First-principles data

Hg3W2O9 in P21/m / HSE06 / static dielectric constant: 6.8
a-Si22.4Ge9.5Ca2O66 / r2SCAN+rVV10 (remark: a learned potential made the glass) / ρ: 2.682 g/cm3 / Young's modulus: 62.008 GPa / mean cationic coordination number ⟨CN⟩: 4.127 / bond length (mean): 1.722 Å / energy of formation ΔEf: -2.630 eV atom⁻¹
Ag2Se3Si in Cc, no. 9, free carriers (electrons) / HSE06 with spin–orbit coupling / 900 K Seebeck coefficient when doped to 1e+18 carriers per cubic centimeter: -444 μV K⁻¹ / 900 K Seebeck coefficient when doped to 1e+19 carriers per cubic centimeter: -252 μV K⁻¹ / 900 K Seebeck coefficient when doped to 1e+20 carriers per cubic centimeter: -98 μV K⁻¹
NiPdTe3 in Cmc2_1, no. 36 / r2SCAN / D(EF): 0.52 per eV per atom
Ca2PtZn in Amm2, no. 38 / r2SCAN / formation energy from the elements: -0.70 eV atom⁻¹
Ga7BN8 in Cm / r2SCAN / clamped-ion dielectric permittivity ε(∞): 5.44 / ionic dielectric constant: 5.06 / refractive index (RI): 2.33 / optical birefringence: 0.031 / below-gap reflectance: 0.160 / clamped-ion polarisability: 24.1 Å³ per formula unit
Pnma MoO3(100) on P4/nmm SnO(001) / r2SCAN+rVV10 with HSE06 band edges / valence-band edge of the film above that of the substrate: -2.58 eV / conduction-band edge of the film above that of the substrate: 0.385 eV
Mo3Ga(100) (Pm-3n)/Ca2V2O7(100) (P-1) stack / r2SCAN+rVV10 / closest atomic contact across the interface: 2.05 Å / interface dipole potential: -0.320 eV
CuF3 in R-3c, no. 167 / r2SCAN (remark: without LO-TO splitting) / ω_max(Γ): 562 cm-1
Al2B5GaN8 in P3m1, no. 156 / LDA (VWN) / D(E) averaged from about 0.4 eV below to about 0.4 eV above EF: 0.081 states/eV per atom
In3PS3 in Pmn21 / r2SCAN+rVV10 / electron occupation of the 5s subshell per indium atom: 1.0 / centroid of the occupied In 5s PDOS (E_VBM = 0): -6.35 eV / electron occupation of the 5p subshell per indium atom: 1.6 / electron occupation of the 3p subshell per phosphorus atom: 3.9 / centroid of the occupied P 3p PDOS (E_VBM = 0): -2.74 eV / electron occupation of the 3p subshell per sulfur atom: 4.6
MnNbTe4 in P2/m, no. 10 / r2SCAN+rVV10 / M_tot (monolayer): 4.01 μB per formula unit / layer height h from lowest to highest nucleus: 3.44 Å / center-to-center distance between adjacent layers in the bulk: 6.39 Å / distance of closest approach between atoms of different layers: 3.74 Å
GeO16Si7 in Immm, no. 71 / an optimally tuned hybrid (PBE-based) / optimally tuned short-range exact-exchange fraction: 32.1 % / Wannier spread Ω of the orbital used for tuning: 0.75 Å²
BiInTe in Pnma, no. 62 / r2SCAN with spin–orbit coupling (remark: The undoped crystal's own electrons and holes change the coefficient by 10 μV/K or more up to 10¹⁹ per cm³ at 600 K and up to 10²⁰ at 900 K, and the second set's often at heavier doping and lower temperature too. Those values, of which some even have their sign reversed, hang on the gap, and on giving electrons and holes the same relaxation time. r2SCAN usually makes a gap too narrow. HSE06 gives these bands a gap of 0.37 eV) / undoped thermopower at 300 K with ∇T along a: -255 μV K⁻¹ / undoped thermopower at 600 K with ∇T along a: -200 μV K⁻¹ / undoped thermopower at 900 K with ∇T along a: -191 μV K⁻¹ / undoped b-axis Seebeck coefficient at 300 K: -97 μV K⁻¹ / undoped b-axis Seebeck coefficient at 600 K: 2 μV K⁻¹
C2H8MnN2O4Te2 in P21/c, at 8 GPa / N12 (remark: doubtful) / electron band mass: 0.68 m_e
SnY2 in P-62m, no. 189 / r2SCAN / product of resistivity and electron mean free path along the least favourable axis: 114 ×10⁻¹⁶ Ω m² / degree of transport spin polarisation: 74 %